{"formula": "TeSe", "sg": "P1, No. 1", "xc": "r²SCAN+rVV10", "net magnetic moment [μB per atom]": 0.00}
{"formula": "CsIrNbO6", "sg": "Imma, No. 74", "xc": "DFT (r2SCAN)", "volume [Å³ per atom]": 15.4}
{"formula": "VRh6Ga", "sg": "P4/mmm, No. 123", "xc": "DFT (r2SCAN)", "states at the Fermi level per eV per atom of its element (V 3d)": 0.59, "states at the Fermi level per eV per atom of its element (Rh 4d)": 0.76, "states at the Fermi level per eV per atom of its element (Ga 4s)": 0.11, "states at the Fermi level per eV per atom of its element (Ga 4p)": 0.12}
{"formula": "YCu6Ge2", "sg": "P4/mmm, No. 123", "xc": "DFT (r2SCAN)", "net magnetic moment [μB per atom]": 0.00}
{"formula": "TmOsB4(100)", "sg": "Pbam, No. 55", "case": "terminated by B (out of TmOsB) over B, TmOs (out of TmOsB) and B", "xc": "DFT (r2SCAN)", "outer atoms move out from slab middle (B) [Å]": -0.34}
{"formula": "TaIr2Cu", "sg": "I4/mmm, No. 139", "case": "-0.8% biaxial strain in the (001) plane", "xc": "DFT-PBEsol", "lowest optical phonon at the zone centre (negative if imaginary) [cm⁻¹]": 135.2}
{"formula": "C8H9CuN5O3S", "sg": "P-1, No. 2", "xc": "r²SCAN+rVV10", "electrons per atom (filled shells, Cu 3d)": 9.3, "band centre from the valence band top (filled shells, Cu 3d) [eV]": -2.76, "electrons per atom (filled shells, C 2p)": 2.6, "band centre from the valence band top (filled shells, C 2p) [eV]": -5.66, "electrons per atom (filled shells, O 2p)": 4.5, "band centre from the valence band top (filled shells, O 2p) [eV]": -4.46}
{"formula": "InGeTe", "sg": "R-3m, No. 166", "case": "2D sheet, 1 layer", "xc": "HSE12", "surface ionization energy [eV]": 5.63}
{"formula": "CdIn4I6", "sg": "P4/mnc, No. 128", "xc": "r²SCAN+rVV10", "mean electron effective mass [electron masses]": 0.33}
{"formula": "Hf2CBi", "sg": "P6_3/mmc, No. 194", "xc": "vdW-DF-cx", "volume [Å³ per atom]": 17.8}
{"formula": "Ti2Al(10-10)", "sg": "P6_3/mmc, No. 194", "case": "7.8 Å film", "xc": "DFT-PBEsol", "work function [eV]": 3.96}
{"formula": "Hf2Ti3TaN6", "sg": "C2/m", "xc": "DFT (r2SCAN)", "electrons per atom (filled shells, N 2p)": 4.2, "band centre from the Fermi level (filled shells, N 2p) [eV]": -5.86}
{"formula": "YTiGe3", "sg": "P6_3/mmc, No. 194", "xc": "DFT (r2SCAN)", "elastic constant (C11) [GPa]": 190, "elastic constant (C12) [GPa]": 76.9, "elastic constant (C13) [GPa]": 55.3, "elastic constant (C33) [GPa]": 164, "elastic constant (C44) [GPa]": 53.1}
{"formula": "Ni7SnP2", "sg": "I4/mmm", "xc": "DFT (r2SCAN)", "nearest neighbours (Ni–P) [Å]": 2.21, "nearest neighbours (Ni–Sn) [Å]": 2.60}
{"formula": "Cd4Al6PoO12", "sg": "I-43m, No. 217", "xc": "DFT (r2SCAN)", "energy above hull [meV/atom]": 0.0, "cohesive energy [eV/atom]": 5.23, "density [g/cm³]": 4.59, "formation energy with spin-orbit coupling [eV/atom]": -2.519}
{"formula": "EuZnSi", "sg": "P6_3/mmc, No. 194", "xc": "DFT (r2SCAN)", "resistivity times mean free path along worst axis [×10⁻¹⁶ Ω m²]": 48.4, "spin polarisation of current [%]": 57}